Calculated properties

hybrid DFT (HSE06) gives Ag3F4 [R-3m] a theoretical E_g (one spin channel) of 2.82 eV. DFT (r2SCAN) gives LaRhGa4 [Cmcm] a volume of 19.1 A^3/atom. DFT (r2SCAN) gives Hf4InGaN2(111) surface [Pmmn] an E_surf of 1.68 J/m2. r²SCAN+rVV10 predicts that Cs4Rb3NaBr8 [R-3m] has a nearest-neighbour Na–Br distance of 3.21 angstrom, a nearest-neighbour Rb–Br distance of 3.39 angstrom and a nearest-neighbour Cs–Br distance of 3.55 angstrom.